Calculated properties

compound	symmetry	case	functional	remark	result
La3ScO6	Cmc21	at 600 K	DFT (r2SCAN)	-	lattice thermal conductivity 1.6 W/(m K); isotopically pure lattice thermal conductivity 1.6 W/(m K); lattice thermal conductivity in 100 nm grains 1.4 W/(m K); lattice thermal diffusivity 0.68 mm²/s; isochoric heat capacity 2.42 MJ/(m³ K); heat capacity weighted anharmonic linewidth percent of frequency 6.4
Y₃MnO₆	Cmc2₁	for T = 300 K	r2SCAN+U	-	lattice thermal conductivity (a) 3.3 W/(m K); lattice thermal conductivity (b) 2.9 W/(m K); lattice thermal conductivity (c) 3.7 W/(m K)
AgCrSnS₄	Imma	for T = 600 K	DFT (r2SCAN)	-	lattice thermal conductivity (a) 1.9 W/(m K); lattice thermal conductivity (b) 1.9 W/(m K); lattice thermal conductivity (c) 1.7 W/(m K)
Mg₂SnVO₆	P1	for T = 300 K	r2SCAN+U	-	lattice thermal conductivity 9.8 W/(m K); isotopically pure lattice thermal conductivity 9.9 W/(m K); lattice thermal conductivity in 100 nm grains 5.6 W/(m K); lattice thermal diffusivity 3.3 mm²/s; isochoric heat capacity 2.93 MJ/(m³ K); heat capacity weighted anharmonic linewidth percent of frequency 1.5
BaGa₂O₄	P6₃	for T = 300 K	DFT (r2SCAN)	-	lattice thermal conductivity (a) 1.0 W/(m K); lattice thermal conductivity (b) 1.0 W/(m K); lattice thermal conductivity (c) 1.5 W/(m K)
Ba₄Ir₃NbO₁₂	R3̄m	for T = 600 K	DFT (r2SCAN)	-	lattice thermal conductivity (a) 2.1 W/(m K); lattice thermal conductivity (b) 2.1 W/(m K); lattice thermal conductivity (c) 2.9 W/(m K)
FeIn(AsO₄)₂	I4̄m2	for T = 600 K	r2SCAN+U	-	lattice thermal conductivity 2.1 W/(m K); isotopically pure lattice thermal conductivity 2.1 W/(m K); lattice thermal conductivity in 100 nm grains 2.0 W/(m K); lattice thermal diffusivity 0.64 mm²/s; isochoric heat capacity 3.28 MJ/(m³ K); heat capacity weighted anharmonic linewidth percent of frequency 7.6
Zn3GaAlSe6	R3	at 600 K	DFT (r2SCAN)	-	lattice thermal conductivity (a) 2.9 W/(m K); lattice thermal conductivity (b) 2.9 W/(m K); lattice thermal conductivity (c) 3.3 W/(m K)
V3B2	P4/mbm	at 600 K	DFT (r2SCAN)	metallic, and in good metals electrons carry most of the heat; by r2SCAN, their part is 75 W/(m K) at 300 K; the lattice part leaves out scattering by electrons, so may be too high	lattice thermal conductivity (a) 49 W/(m K); lattice thermal conductivity (b) 49 W/(m K); lattice thermal conductivity (c) 55 W/(m K)
AlGeTe₃	P3̄1m	for T = 300 K	r2SCAN+rVV10	-	lattice thermal conductivity 3.7 W/(m K); isotopically pure lattice thermal conductivity 3.8 W/(m K); lattice thermal conductivity in 100 nm grains 2.4 W/(m K); lattice thermal diffusivity 2.8 mm²/s; isochoric heat capacity 1.32 MJ/(m³ K); heat capacity weighted anharmonic linewidth percent of frequency 2.4
BaSr₂Y₆O₁₂	P6̄	for T = 600 K	DFT (r2SCAN)	-	lattice thermal conductivity (a) 1.4 W/(m K); lattice thermal conductivity (b) 1.4 W/(m K); lattice thermal conductivity (c) 2.6 W/(m K)
ordered Ba₀.₇₅Ca₀.₂₅F₂	I4/mmm	for T = 300 K	DFT (r2SCAN)	-	lattice thermal conductivity (a) 2.5 W/(m K); lattice thermal conductivity (b) 2.5 W/(m K); lattice thermal conductivity (c) 2.3 W/(m K)